At the r2SCAN+rVV10 level, BaSrBi in P4/nmm shows a principal component of the electric field gradient at the barium site of -1.17 ×10²¹ V/m², a Ba quadrupolar asymmetry parameter η_Q of 0.00, a size of the Ba NMR quadrupolar coupling C_Q of 6.70 MHz, a highest-frequency Ba NQR line of 3.35 MHz, a principal component of the electric field gradient at the strontium site of -3.63 ×10²¹ V/m² and a Sr quadrupolar asymmetry parameter η_Q of 0.00. According to r2SCAN+rVV10, ordered InSe₀.₅S₀.₅ in P3m1, No. 156 has a principal component of the electric field gradient at the selenium site of -6.35 ×10²¹ V/m², a Se quadrupolar asymmetry parameter η_Q of 0.00, a principal component of the electric field gradient at the sulfur site of 11.1 ×10²¹ V/m², a S quadrupolar asymmetry parameter η_Q of 0.00, a size of the S NMR quadrupolar coupling C_Q of 18.7 MHz and a highest-frequency S NQR line of 9.34 MHz. At the DFT (r2SCAN) level, Ba₃Mg₂Cu₂P₄ in P3̄m1, No. 164 shows a principal component of the electric field gradient at the magnesium site of 0.34 ×10²¹ V/m², a Mg quadrupolar asymmetry parameter η_Q of 0.00, a size of the Mg NMR quadrupolar coupling C_Q of 1.66 MHz, a highest-frequency Mg NQR line of 0.497 MHz, a principal component of the electric field gradient at the copper site of 11.8 ×10²¹ V/m² and a Cu quadrupolar asymmetry parameter η_Q of 0.00. At the DFT (r2SCAN) level, Y2Rh5SnB2 in P4/mbm shows a principal component of the electric field gradient at the yttrium site of 6.44 ×10²¹ V/m², an Y quadrupolar asymmetry parameter η_Q of 0.78, a principal component of the electric field gradient at the tin site of 12.4 ×10²¹ V/m², a Sn quadrupolar asymmetry parameter η_Q of 0.00, a principal component of the electric field gradient at the boron site of -0.46 ×10²¹ V/m² and a B quadrupolar asymmetry parameter η_Q of 0.51. At the r2SCAN+U+rVV10 level, RbAgMnCl₅ in C2/c, No. 15 shows a principal component of the electric field gradient at the rubidium site of 2.64 ×10²¹ V/m², a Rb quadrupolar asymmetry parameter η_Q of 0.34, a size of the Rb NMR quadrupolar coupling C_Q of 8.51 MHz, a highest-frequency Rb NQR line of 4.34 MHz, a principal component of the electric field gradient at the silver site of -6.21 ×10²¹ V/m² and an Ag quadrupolar asymmetry parameter η_Q of 0.81. At the DFT (r2SCAN) level, Hf₃Ta₂Ge₃ in P6₃/mcm, No. 193 shows a principal component of the electric field gradient at the hafnium site of -12.3 ×10²¹ V/m², a Hf quadrupolar asymmetry parameter η_Q of 0.22, a size of the Hf NMR quadrupolar coupling C_Q of 1005 MHz, a highest-frequency Hf NQR line of 214 MHz, a principal component of the electric field gradient at the tantalum site of -16.3 ×10²¹ V/m² and a Ta quadrupolar asymmetry parameter η_Q of 0.00. At the DFT (r2SCAN) level, barium zinc fluoride in Pnma, No. 62 shows a principal component of the electric field gradient at the barium site of -8.39 ×10²¹ V/m², a Ba quadrupolar asymmetry parameter η_Q of 0.90, a size of the Ba NMR quadrupolar coupling C_Q of 47.9 MHz, a highest-frequency Ba NQR line of 27.0 MHz, a principal component of the electric field gradient at the zinc site of -4.16 ×10²¹ V/m² and a Zn quadrupolar asymmetry parameter η_Q of 0.94. At the DFT (r2SCAN) level, Ga7AlO12 in P-1 shows a principal component of the electric field gradient at the aluminum site of 0.80 ×10²¹ V/m², an Al quadrupolar asymmetry parameter η_Q of 0.20, a size of the Al NMR quadrupolar coupling C_Q of 2.83 MHz and a highest-frequency Al NQR line of 0.843 MHz. According to DFT (r2SCAN), La₆Rh₂₀P₁₃ in P3̄, No. 147 has a principal component of the electric field gradient at the lanthanum site of -5.34 ×10²¹ V/m², a La quadrupolar asymmetry parameter η_Q of 0.97, a size of the La NMR quadrupolar coupling C_Q of 26.6 MHz and a highest-frequency La NQR line of 5.12 MHz. According to r2SCAN+rVV10, C16H15NO3 in P-1 has a principal component of the electric field gradient at the nitrogen site of -8.69 ×10²¹ V/m², a N quadrupolar asymmetry parameter η_Q of 0.17, a size of the N NMR quadrupolar coupling C_Q of 4.30 MHz and a highest-frequency N NQR line of 3.41 MHz. At the r2SCAN+rVV10 level, C₁₈H₁₉BrO₂ in P2₁, No. 4 shows a principal component of the electric field gradient at the bromine site of 72.5 ×10²¹ V/m², a Br quadrupolar asymmetry parameter η_Q of 0.03, a size of the Br NMR quadrupolar coupling C_Q of 541 MHz and a highest-frequency Br NQR line of 271 MHz. At the DFT (r2SCAN) level, Ti₂TaCu in P4/mmm, No. 123 shows a principal component of the electric field gradient at the titanium site of -0.58 ×10²¹ V/m², a Ti quadrupolar asymmetry parameter η_Q of 0.00, a size of the Ti NMR quadrupolar coupling C_Q of 3.45 MHz, a highest-frequency Ti NQR line of 0.739 MHz, a principal component of the electric field gradient at the tantalum site of -9.39 ×10²¹ V/m² and a Ta quadrupolar asymmetry parameter η_Q of 0.00.